Calculated properties

DFT-r2SCAN gives HfRh<sub>8</sub> (space group I4/mmm, No. 139) a N(E<sub>F</sub>) including spin-orbit coupling of 1.11 per eV per atom and a cohesive energy with SOC of 5.63 eV atom⁻¹.
r2SCAN+rVV10 predicts that C<sub>13</sub>H<sub>14</sub>O<sub>3</sub> (space group P-1, No. 2) has a dE_g/dP of -77.7 meV/GPa, a computed band gap volume deformation potential of 0.92 eV, a computed dE_g^dir/d ln V of 0.79 eV and a K of 11.8 GPa.
r2SCAN with spin–orbit coupling predicts that Co<sub>3</sub>InSn<sub>2</sub> (space group P6/mmm, No. 191) has an orbital moment μ<sub>L</sub> of Co for b-axis magnetisation of 0.071 μ_B and a Co orbital moment for magnetization along [210] of 0.064 μ_B.
r2SCAN with spin–orbit coupling predicts that holes in HfNBr (hafnium nitride bromide) (space group Pmmn, No. 59) has a thermopower at 600 K for a doping level of 1e+18 cm⁻³ of 573 uV/K, a thermopower at 600 K for a doping level of 1e+19 cm⁻³ of 375 uV/K, a thermopower at 600 K for a doping level of 1e+20 cm⁻³ of 179 uV/K and a thermopower at 600 K for a doping level of 1e+21 cm⁻³ of 41 uV/K.